First-principles data

GaN3Ti4 in P63/mmc was studied in DFT (r2SCAN), where its entropy of lattice vibrations at 50 K equals 4.8 J/(mol K), its entropy of lattice vibrations at 100 K equals 25.6 J/(mol K), its entropy of lattice vibrations at 200 K equals 84.0 J/(mol K), its entropy of lattice vibrations at 298 K equals 137.6 J/(mol K), its entropy of lattice vibrations at 600 K equals 256.8 J/(mol K) and its entropy of lattice vibrations at 1000 K equals 354.4 J/(mol K).

Within r2SCAN+rVV10, MgBr2·2H2O in C2/m is found to have an entropy of lattice vibrations at 50 K of 26.1 J/(mol K), an entropy of lattice vibrations at 100 K of 69.3 J/(mol K), an entropy of lattice vibrations at 200 K of 143.1 J/(mol K), an entropy of lattice vibrations at 298 K of 198.0 J/(mol K), an entropy of lattice vibrations at 600 K of 311.4 J/(mol K) and an entropy of lattice vibrations at 1000 K of 403.2 J/(mol K).